Simulation summary

intermetallic Ti$_{3}$TaRu$_{3}$Co (No. 99); r2SCAN meta-GGA; volume of the conventional unit cell (Z = 1) 115.9 Å³
LiMgN (F-43m); PET-OMAD-S (machine-learned potential); volume of the conventional unit cell 123.0 Å³; number of formula units Z 4; volume per atom 10.25 Å³
Ta$_{2}$Sn$_{3}$S$_{3}$Se$_{7}$ (No. 156); rev-vdW-DF2; volume of the conventional unit cell 353.8 Å³; number of formula units Z 1; volume per atom 23.59 Å³
thorium cobalt silicide (ThCo$_{2}$Si$_{2}$) (No. 139); r2SCAN meta-GGA; volume of the conventional unit cell 156.5 Å³; number of atoms in the cell 10
Mg3ZnSi4O12 (C2); MACE-MPA-0 (machine-learned potential); volume of the conventional unit cell 456.2 Å³; number of atoms in the cell 40
Zn2SiF8 (C2/m); r2SCAN meta-GGA; volume of the conventional unit cell (22 atoms) 237.2 Å³; volume per atom 10.78 Å³
lithium copper oxide (LiCu$_{4}$O$_{5}$) (No. 87); DFT (PBEsol); volume of the conventional unit cell 176.2 Å³; number of atoms in the cell 20; volume per atom 8.810 Å³
ZrWSn$_{2}$Se$_{4}$S$_{4}$ (No. 12); revPBE; volume of the conventional unit cell (24 atoms) 656.6 Å³
ZrNiAl-type GdPdAl; r2SCAN meta-GGA; volume of the conventional unit cell 181.6 Å³; number of formula units Z 3; volume per atom 20.18 Å³
Ti$_{3}$C$_{2}$N (No. 164); r2SCAN meta-GGA; volume of the conventional unit cell (6 atoms) 59.46 Å³; volume per atom 9.910 Å³
CrFe5C2 (P21/m); DFT (PBE); volume of the conventional unit cell (16 atoms) 150.1 Å³
strontium gallium arsenide (Sr$_{3}$Ga$_{2}$As$_{4}$) (No. 15); r2SCAN meta-GGA; volume of the conventional unit cell 974.9 Å³; number of formula units Z 4
Sc2SbI2 (R-3m); r²SCAN+D4; volume of the conventional unit cell (hexagonal axes, Z = 3) 459.6 Å³
barium indium oxide (Ba$_{3}$In$_{4}$O$_{9}$) (No. 148); r²SCAN+rVV10; volume of the conventional unit cell (hexagonal axes, Z = 3) 732.1 Å³
intermetallic WMoAl$_{2}$ (No. 65); OFR2; volume of the conventional unit cell 120.7 Å³; number of formula units Z 2
intermetallic MgNbCo$_{4}$Ga$_{2}$ (No. 123); DFT (PBEsol); volume of the conventional unit cell (8 atoms) 99.39 Å³
ZnTe (zinc telluride) (No. 194); DFT-LDA; volume of the conventional unit cell (Z = 2) 87.81 Å³
aluminum zirconium oxide (Al$_{2}$Zr$_{2}$O$_{7}$) (No. 12); rigid-ion Morse (force field) (remark: doubtful: it relaxed to a cell whose proportions differ from the given one's by over 8%); volume of the conventional unit cell (22 atoms) 259.6 Å³
tantalum titanium tungsten carbide (Ta$_{2}$TiW$_{2}$C$_{5}$) (No. 12); DFT-LDA; volume of the conventional unit cell (Z = 2) 206.1 Å³
intermetallic Ta$_{4}$Nb$_{3}$Pt (No. 123); r2SCAN meta-GGA; volume of the conventional unit cell (8 atoms) 140.3 Å³; volume per atom 17.54 Å³
TiMn2Al (P4/mmm); MACE-MPA-0 (machine-learned potential); volume of the conventional unit cell (4 atoms) 52.69 Å³
CdSnF6 (R-3); DFT (PBE); volume of the conventional unit cell (hexagonal axes) 406.9 Å³; number of formula units Z 3
lithium indium niobium oxide (Li$_{13}$InNb$_{14}$O$_{28}$) (No. 143); r2SCAN meta-GGA; volume of the conventional unit cell 547.7 Å³; number of formula units Z 1
intermetallic AgAu$_{5}$ (No. 8); r2SCAN meta-GGA; volume of the conventional unit cell 210.4 Å³; number of formula units Z 2
rock-salt InP (Fm-3m); GAM; volume of the conventional unit cell 173.5 Å³; number of atoms in the cell 8
Sn2GeSiO8 (Cmm2); DFT (PBEsol); volume of the conventional unit cell 247.9 Å³; number of formula units Z 2
CrAl3 (Pm-3m); r2SCAN meta-GGA; volume of the conventional unit cell (Z = 1) 59.00 Å³
lithium lutetium ruthenium oxide (LiLu$_{2}$RuO$_{6}$) (No. 14); HSE06 hybrid DFT; volume of the conventional unit cell (20 atoms) 218.9 Å³
AlSi$_{3}$N$_{5}$ (No. 11); r2SCAN meta-GGA; volume of the conventional unit cell 385.6 Å³; number of formula units Z 4
YAlO$_{3}$ (yttrium monoaluminate) (No. 167); SevenNet-0 (machine-learned potential); volume of the conventional unit cell (hexagonal axes, Z = 6) 312.3 Å³; volume per atom 10.41 Å³
Sc3MgNi4 (R-3m); r2SCAN meta-GGA; volume of the conventional unit cell (hexagonal axes) 362.9 Å³; number of formula units Z 3
SnGeSi4N8 (Pm); PET-MAD-S 1.6+D3(BJ) (machine-learned potential); volume of the conventional unit cell 161.1 Å³; number of formula units Z 1